Computed values

- Ti$_{3}$B$_{4}$ (001) on bismuth silicon oxide (100): r²SCAN+rVV10 shortest distance across the interface 1.89 angstrom, interfacial dipole energy 0.37 eV
- Im-3m V(110) on Fd-3m MgSc2S4(100), fit 2: r²SCAN+rVV10 shortest distance across the interface 2.29 angstrom, interfacial dipole energy -0.340 eV
- platinum (100) on iron diarsenide (101): r²SCAN+rVV10 shortest distance across the interface 2.34 angstrom, interfacial dipole energy 0.95 eV
- Fm-3m Pt(111) on F-43m GaSb(111)A, fit 3: r²SCAN+rVV10 shortest distance across the interface 2.49 angstrom, interfacial dipole energy 1.66 eV
- dicobalt silicide (100) on beryllium sulfide (110): r²SCAN+rVV10 shortest distance across the interface 2.09 angstrom, interfacial dipole energy -0.902 eV
- Cu$_{6}$Sn$_{5}$ (001) on tantalum dioxide (110): r²SCAN+rVV10 shortest distance across the interface 1.93 angstrom, contact potential difference (CPD) 0.861 eV
- titanium hydride (101) on silver(III) oxide (010): r²SCAN+rVV10 shortest distance across the interface 1.68 angstrom, interfacial dipole energy -2.13 eV
- Fm-3m Co2FeSi(110) on P41212 SiO2(100): r²SCAN+rVV10 shortest distance across the interface 1.76 angstrom
- TiAlN$_{2}$ (001) [rock salt (100)] on triclinic HZO (110) [baddeleyite (110)]: r²SCAN+rVV10 shortest distance across the interface 1.81 angstrom, interfacial dipole energy 0.21 eV
- R-3m PtCoO2(01-12) on R-3m NaHF2(01-12): r²SCAN+rVV10 shortest distance across the interface 1.97 angstrom, interfacial dipole energy 0.80 eV
- Im-3m K(100) on Cmcm ZrSi2(010): r²SCAN+rVV10 shortest distance across the interface 3.30 angstrom
- chromium dioxide (110) on zinc telluride (110): r²SCAN+rVV10 shortest distance across the interface 1.94 angstrom, interfacial dipole energy 0.594 eV
- Pnma TiSi(110) on Pca21 ZrO2(110): r²SCAN+rVV10 shortest distance across the interface 1.88 angstrom, interfacial dipole energy 1.26 eV
- Fm-3m NiSi2(110) on Fm-3m PbSe(110): r²SCAN+rVV10 shortest distance across the interface 2.44 angstrom
- P63/mmc PtSb(10-11) on P63/mmc YCuO2(10-10): r²SCAN+rVV10 shortest distance across the interface 2.24 angstrom, interfacial dipole energy 0.86 eV
- C2/m Nb2Se(100) on P212121 Ag2GeO3(001): r²SCAN+rVV10 shortest distance across the interface 2.07 angstrom, interfacial dipole energy -1.64 eV